Computed values

1. LiAgTaNbO6 (space group R3, rhombohedral): PBE unit-cell volume (hexagonal axes, Z = 3) 359.0 Å³
2. MgZr2N3Cl (space group P4/mmm, tetragonal): r2SCAN unit-cell volume (Z = 1) 96.47 Å³
3. HfTaWB2 (space group P42/mnm, tetragonal): r2SCAN unit-cell volume (20 atoms) 253.4 Å³
4. Ni2V8O15 (space group C2/c, monoclinic): r2SCAN+U unit-cell volume (Z = 4) 995.0 Å³, volume per atom 9.950 Å³
5. CrV2C2 (space group P4/mbm, tetragonal): PBE unit-cell volume 90.60 Å³, number of formula units Z 2
6. trirutile-type nickel tantalate: r2SCAN unit-cell volume 203.0 Å³, number of atoms in the cell 18
7. Ga4Al3InAs6Sb2 (space group Cm): PET-MAD-S 1.6 (machine-learned potential) unit-cell volume 801.1 Å³, number of formula units Z 2
8. LaInOSe2 (space group Aem2, orthorhombic): PBEsol+D3(BJ) unit-cell volume (Z = 4) 438.6 Å³
9. Tl2Cu2HfTe4 (space group C2/m, monoclinic): r2SCAN+rVV10 unit-cell volume (18 atoms) 490.9 Å³
10. RbTaO2(OH)2 (space group Pnma, orthorhombic): r2SCAN unit-cell volume 360.6 Å³, number of formula units Z 4
11. wurtzite mercury telluride: r2SCAN unit-cell volume 142.5 Å³, number of formula units Z 2, volume per atom 35.63 Å³
12. Ba2Ag2GeAs (space group P-6m2, hexagonal): r2SCAN unit-cell volume (Z = 1) 171.1 Å³